a-Al0.8Ta0.2O1.46N0.16/GaN gate stack by r2SCAN with hybrid band edges (remark: a learned potential made the glass; this method failed a lab check: barrier for electrons) -> CBO (insulator relative to the semiconductor) 2.193 eV
anti-ReO3 copper nitride, (210) facet, Cu2N-terminated, with Cu beneath, from the bulk band edges by r²SCAN -> surface ionization potential 4.62 eV